Simulation summary

compound  symmetry  system  theory  result
YTe3  Cmcm  -  revTPSS  lattice constant a 4.306 Å; lattice constant b 25.630 Å; lattice constant c 4.311 Å
La5S8  I-4  -  r²SCAN+rVV10  plasma frequency 0.63 eV; rms Fermi velocity 0.78 ×10⁵ m/s; resistivity times mean free path 107 ×10⁻¹⁶ Ω m²; lowest plasma frequency 0.47 eV; highest plasma frequency 0.70 eV; resistivity times mean free path along best axis 90.6 ×10⁻¹⁶ Ω m²
RbLaS2 (10-14) (R-3m)/Si3Ge (112) (P-4m2) [diamond structure (110)] heterojunction  -  -  r²SCAN+rVV10 with HSE06 band edges  valence offset (film less substrate) -2.25 eV; conduction offset (film less substrate) 0.356 eV
Na3Fe5O9  C2/c  -  r²SCAN+U  electron effective mass 38.00 electron masses
Zr3C2  P4/mbm  on the lattice of Zr3B2  LDA  density of states within about 0.2 eV of the Fermi level 0.724 states/eV per atom
C13H12AgN3S2  P-1  -  r²SCAN+SOC  valence spin splitting 0.00 meV; valence spin splitting coefficient α 0.00 eV Å; conduction spin splitting 0.00 meV; conduction spin splitting coefficient α 0.00 eV Å
In9Ba19N9 (100) surface  C2/m  Ba-terminated, with In beneath  r²SCAN+rVV10  work function 2.3 eV
TiMgSc2 (100) surface  P4/mmm  terminated by 2 Sc, with MgTi beneath  r²SCAN  work function 3.0 eV
MgZn3O4  Cm  -  strained cells' levels (r²SCAN, without spin-orbit coupling)  holes' deformation potential 1.4 eV
Mo5WN3  P3m1  -  PBEsol  bulk modulus 338 GPa
NaAl(CO3)(OH)2  Imma  -  r²SCAN  elastic constant (C11) 197 GPa; elastic constant (C12) 19.7 GPa; elastic constant (C13) 26.9 GPa; elastic constant (C22) 73.5 GPa; elastic constant (C23) 53.8 GPa; elastic constant (C33) 105 GPa
Ag4Mg2Ba  I4/mmm  -  PBEsol  lowest optical phonon at the zone centre (negative if imaginary) 65.15 cm⁻¹; resistivity from phonons at 300 K (in the basal plane) 15.98 μΩ cm; resistivity from phonons at 300 K (along c) 17.64 μΩ cm; electron-phonon coupling constant λ 0.241; electrons' mean free path at 300 K 13.09 nm